First-principles data

r2SCAN+rVV10 with HSE06 band edges predicts that the cubic CaO(100)/orthorhombic SrBi2Ta2O9(100) heterojunction has a VBO (CaO − SrBi2Ta2O9) of -0.0754 eV and a CBO (CaO − SrBi2Ta2O9) of 1.50 eV.

r2SCAN+rVV10 with HSE06 band edges gives the cubic Gd2Ti2O7(110)/cubic Lu2Ti2O7(110) heterojunction (remark: 4f levels left out) a VBO (Gd2Ti2O7 − Lu2Ti2O7) of -0.14 eV and a CBO (Gd2Ti2O7 − Lu2Ti2O7) of 0.08 eV.

r2SCAN+rVV10 with HSE06 band edges predicts that Fm-3m CaF2(110) on P-4m2 AlInP2(100) [zincblende (110)] has a VBO (CaF2 − AlInP2) of -5.37 eV and a CBO (CaF2 − AlInP2) of 1.93 eV.

r2SCAN+rVV10 with HSE06 band edges gives the cubic GaSb(100)/orthorhombic BaTiO3(100) heterojunction a VBO (GaSb − BaTiO3) of 3.63 eV and a CBO (GaSb − BaTiO3) of 0.73 eV.